Calculated properties

Q: What does r²SCAN give for BGaLaRh3 (Cmcm, orthorhombic)?
A: The 400–700 nm absorption cross section per volume of a sphere in water in the small-particle limit is 15 μm²/μm³ and the 700–1350 nm absorption cross section per volume of a sphere in water in the small-particle limit is 5.1 μm²/μm³.

Task: estimate the r²SCAN result for platinum ditelluride (P-3m1, trigonal).
Answer: transport spin polarization (negative if minority spins dominate) 0.00 %, lowest plasma frequency ωp along any direction 4.10 eV, maximum directional plasma frequency ωp,max 4.39 eV, bulk resistivity times mean free path, ρ0λ 18.8 10⁻¹⁶ Ω m², resistivity times electron mean free path along the axis where the product is smallest 18.7 10⁻¹⁶ Ω m² and resistivity–mean free path product along the least favorable axis 19.2 10⁻¹⁶ Ω m²